Computed values

r2SCAN meta-GGA gives InH2F (P4/mmm) a cell volume of 60.37 Å³, a number of atoms in the cell of 4 and a volume per atom of 15.09 Å³.
r2SCAN meta-GGA predicts that ordered Hf0.25Zr0.75O2 (I-42m) has a unit cell volume of 270.0 Å³, a number of atoms in the cell of 24 and a volume per atom of 11.25 Å³.
GGA-PBEsol predicts that KBa2SbO (C2/m) has a conventional cell volume (10 atoms) of 296.9 Å³.
PET-OMAD-S (machine-learned potential) gives ordered PtGe0.5Si0.5 (Pmn21) a unit-cell volume (8 atoms) of 124.0 Å³ and a volume per atom of 15.50 Å³.
r²SCAN+rVV10 gives Tl2Pt3Sb2O12 (C2/m) a conventional cell volume (Z = 2) of 614.1 Å³ and a volume per atom of 16.16 Å³.
r2SCAN meta-GGA gives BaCu3Ge2 (P6/mmm) a cell volume of 111.4 Å³ and a number of atoms in the cell of 6.
PET-OMat-S (machine-learned potential) predicts that NaLiZnS2 (P3m1) has a volume of the unit cell of 93.72 Å³ and a number of formula units Z of 1.
r2SCAN meta-GGA gives RbScF4 (Cmcm) a unit-cell volume (24 atoms) of 425.3 Å³.
GGA-PBEsol predicts that Sc2Nb2CN3 (R-3m) has a unit cell volume (hexagonal axes, 24 atoms) of 265.4 Å³ and a volume per atom of 11.06 Å³.
HSE06 hybrid DFT predicts that CaYSn2 (P4/mmm) has a unit cell volume (Z = 1) of 109.4 Å³ and a volume per atom of 27.34 Å³.
GGA-PBE gives Nd4Ni5Ga3 (Pm) a unit cell volume (Z = 1) of 228.5 Å³.
r²SCAN+rVV10 predicts that CsAlI4 (I41/a) has a cell volume (Z = 4) of 1128 Å³.
optPBE-vdW predicts that Ba2CaPbTe4 (P2/m) has a volume of the conventional unit cell (Z = 1) of 313.4 Å³.
GFN1-xTB (tight binding) predicts that PbBi2Te4 (C2/m) has a cell volume of 423.6 Å³, a number of formula units Z of 2 and a volume per atom of 30.26 Å³.
r²SCAN+rVV10 gives MgZn2Be2Te5 (P1) a unit cell volume of 266.2 Å³, a number of formula units Z of 1 and a volume per atom of 26.62 Å³.
r2SCAN meta-GGA predicts that TaNb3Pd8 (C2/m) has a unit-cell volume of 373.5 Å³ and a number of formula units Z of 2.
PET-OMat-S (machine-learned potential) predicts that PtPd2NiSi2 (P3m1) has a unit cell volume of 87.62 Å³ and a number of formula units Z of 1.
r2SCAN meta-GGA gives InGaAl4N2As4 (C2/m) a unit-cell volume of 369.9 Å³ and a number of formula units Z of 2.
r2SCAN meta-GGA gives LiMnInS3 (R3m) a unit cell volume (hexagonal axes, Z = 3) of 353.9 Å³ and a volume per atom of 19.66 Å³.
GGA-PBEsol gives Mg2TiO4 (Imma) a volume of the unit cell (56 atoms) of 598.3 Å³.
r2SCAN meta-GGA predicts that LaGaOSe2 (Pca21) has a unit cell volume (20 atoms) of 440.9 Å³.
TM gives SrCuCl4 (I4/mcm) (remark: not the ground state) a volume of the conventional unit cell (Z = 4) of 586.4 Å³.
r2SCAN meta-GGA gives VMo3 (Fm-3m) a unit cell volume of 239.8 Å³ and a number of formula units Z of 4.
GGA-PBE gives HfZrTi2N4 (Fmmm) a conventional cell volume (32 atoms) of 348.8 Å³.